First-principles data

| formula | symmetry | functional | remark | magnetic moment [μB per formula unit] |
|---|---|---|---|---|
| BaMgSn | P4/nmm, no. 129 | DFT-PBEsol | - | 0.00 |
| Nb2Ta2Ti | R-3m, no. 166 | DFT-r2SCAN | - | 0.00 |
| CoNiSi2V2 | R3m, no. 160 | DFT-PBEsol | another spin order may be lower | 0.76 |
| Hg3BO3 | R-3c | DFT-r2SCAN | - | 0.00 |
| OTh | Fm-3m, no. 225 | DFT-r2SCAN | - | 0.00 |
| PdPt8 | I4/mmm, no. 139 | DFT-r2SCAN | the magnetic order is undecided | 2.91 |
| BNi5Si | P4/mmm, no. 123 | DFT-r2SCAN | - | 0.41 |
| Lu2NiP2 | P6_3/mmc, no. 194 | DFT-r2SCAN | - | 0.00 |
| Eu5NiPb3 | P6_3/mcm, no. 193 | PBE+U | another spin order may be lower | 35.47 |
| MgPdSn | F-43m, no. 216 | DFT-r2SCAN | - | 0.00 |
| K2Nb3O9Sn | Pmm2, no. 25 | DFT-r2SCAN | - | 0.00 |
| MgErCu2 | Fm-3m | DFT-r2SCAN | not the ground state | 3.00 |
| GaRuNbO6 | P-1 | DFT-r2SCAN | - | 0.00 |
| Fe2P | P-62m | AM05 | in its own antiferromagnetic order | 0.00 |
| F7Fe2 | Imma, no. 74 | r2SCAN+U | - | 1.00 |
| BHfO5Rh | P2_1/c, no. 14 | DFT-r2SCAN | - | 0.00 |
| H4O16Si9 | I-4, no. 82 | r2SCAN+rVV10 | - | 0.00 |
| BW2 | Cmcm, no. 63 | DFT-r2SCAN | - | 0.00 |
| Na7Sr8Mn8CoH48 | P1 | DFT-r2SCAN | the magnetic order is undecided | 18.0 |
| AuF6Ru | R-3, no. 148 | DFT-r2SCAN | - | 3.00 |
| NOTi3 | Pm, no. 6 | DFT-r2SCAN | - | 0.00 |
| Ir2AsPO8 | Imm2 | DFT-PBEsol | another spin order may be lower | 0.71 |
| Ba2IrO6Sc | Fm-3m, no. 225 | DFT-PBEsol | - | 1.72 |
| Ti2RuRhCo2Al2 | P-4m2 | WC | - | 0.00 |
| Fe3GaPb2 | P6/mmm, no. 191 | DFT-HSE06 | - | 0.00 |
| Br2Mg | P-3m1, no. 164 | r2SCAN+rVV10 | - | 0.00 |
| CuMgSi4O10 | P4/ncc | r2SCAN+U | - | 1.00 |
| CuOPU | P4/nmm, no. 129 | r2SCAN+rVV10 | - | 0.00 |
| CaF5Ti | C2/c, no. 15 | r2SCAN+D3(BJ) | - | 1.00 |
| Ba2H3I | P-3m1 | r2SCANh | - | 0.00 |
| κ-Ga2O3 | Pna21 | DFT-r2SCAN | - | 0.00 |
| Ti4O3F9 | C2 | r2SCAN+U | - | 1.00 |